Computed values

Crystal; Space group; Theory; Remark; Result
Cr5Mn3O16; Cm; r2SCAN+U; -; "energy above the convex hull 102 meV per atom; electronic density of states at the Fermi level N(EF) 0.27 per eV per atom; unrenormalised electronic heat capacity coefficient 15.4 mJ/(mol K²); D_calc 4.59 g/cc"
amorphous SnO2-ZnO-Al2O3-Ga2O3 (32 mol% ZnO, 14.8 mol% Al2O3 and 3.6 mol% Ga2O3, balance SnO2); -; r2SCAN+rVV10; a learned potential made the glass; "S_vib at T = 300 K 2.26 k_B per atom; zero-point energy (ZPE) 72.0 meV per atom"